| Crystal | Symmetry | experiment | Functional | Result |
|---|---|---|---|---|
| Al3CuCo | P3m1, #156 | - | GGA-PBEsol | lowest Γ-point phonon frequency excluding acoustic modes (imaginary reported as negative) 182.2 cm^-1; mean linear expansion coefficient α at 300 K 10.27 ppm/K; linear thermal expansivity normal to the c-axis at 300 K 11.33 ppm/K; linear expansion coefficient α∥c at 300 K 8.159 ppm/K; Grüneisen constant γ at 300 K 1.541; Cp at 300 K 112.60 J/(mol K) |
| cubic Laves phase Ni2La | - | Ni2La (phase not stated): heat capacity 77.06 J/(mol K) (298.15 K), standard entropy 121.95 J/(mol K) (298.15 K, heat capacity integration) | GGA-PBEsol | lowest Γ-point phonon frequency excluding acoustic modes (imaginary reported as negative) 103.8 cm^-1; mean linear expansion coefficient α at 300 K 14.27 ppm/K; Grüneisen constant γ at 300 K 1.945; Cp at 300 K 75.15 J/(mol K); entropy at 298.15 K 116.91 J/(mol K) |
| Al2InP2As | I-4m2, #119 | - | GGA-PBEsol | lowest Γ-point phonon frequency excluding acoustic modes (imaginary reported as negative) 78.43 cm^-1; direction-averaged optical dielectric constant 9.573; mean linear expansion coefficient α at 300 K 3.770 ppm/K; Grüneisen constant γ at 300 K 0.534; Cp at 300 K 131.16 J/(mol K); entropy at 298.15 K 162.18 J/(mol K) |
| cadmium thiogallate (Ga2CdS4) | - | heat capacity 162 J/(mol K) (300 K), standard entropy 226.1 J/(mol K) (298 K, heat capacity integration) | GGA-PBEsol | lowest Γ-point phonon frequency excluding acoustic modes (imaginary reported as negative) 81.33 cm^-1; mean linear expansion coefficient α at 300 K 7.893 ppm/K; Grüneisen constant γ at 300 K 0.579; Cp at 300 K 157.85 J/(mol K); entropy at 298.15 K 213.43 J/(mol K) |